Computed values

1. Ba2TiO4 in P21/c, temperature: 300: Boltzmann equation in PET-MAD, on a structure that the potential relaxed and DFT didn't coherence fraction κ_C/κ_L at room temperature (MLIP, BTE) 33 %, proportion of heat-carrying phonon scattering due to 4-phonon interactions at room temperature (Peierls-Boltzmann equation, machine-learning force field) 13 %, phonon MFP at 50% of cumulative κ_L at room temperature from the Boltzmann transport equation with an MLIP 8.1 nm
2. CsCl-type CsI in #221: PET-OMAD-S (machine-learned potential) shear modulus (VRH average) 8.13 GPa, polycrystalline Young's modulus (Hill) 19.92 GPa, single-crystal elastic constant C11 25.14 GPa, single-crystal elastic constant C12 5.59 GPa, single-crystal elastic constant C44 7.18 GPa, highest zone-center phonon frequency of the computed cell 66.22 1/cm [lab value: shear modulus 7.1 GPa (cubic, polycrystal, 293 K), Young's modulus 18 GPa (cubic, 293 K, polycrystal average from single-crystal data), C11 24.46 GPa (CsCl type, single crystal, 298 K, adiabatic), C12 6.6 GPa (cubic, single crystal, 298 K), C44 6.3 GPa (CsCl type, single crystal, 298 K)]
3. cubic spinel ZnIn2O4: HSE06@PBE calculated band gap 2.86 eV
4. F2 Zn1 in #205: r²SCAN density 5.44 g/cm3, signed distance to the hull of all other phases (positive above) 33 meV/atom, cohesive energy E_c 3.63 eV/atom [lab value: F2 Zn1 (P42/mnm): density 5 g/cm³ (298 K), cohesive energy 244.8 kcal/mol]